{"formula": "rhombohedral TiNbC2", "sg": "R-3m", "xc": "anisotropic Eliashberg theory in PBEsol", "critical temperature within the anisotropic Migdal–Eliashberg formalism [K]": 3.3}